RbHoSe2 [R-3m], 300 K by r2SCAN+rVV10 → lattice thermal conductivity within one 100 nm grain (a) 3.1 W/(m K), lattice thermal conductivity within one 100 nm grain (b) 3.1 W/(m K), lattice thermal conductivity within one 100 nm grain (c) 1.6 W/(m K)
BaRh2Si2 [P21/c] by r²SCAN → formation energy -0.96 eV per atom
C10H23NOZn [P-1] by HSE → calculated band gap 5.31 eV
ZnTi0.875Ge0.125O3 [R-3], chemically disordered alloy by HSE → calculated band gap with spin-orbit coupling 4.78 eV, calculated least direct gap 4.88 eV, calculated gap bowing 3.37 eV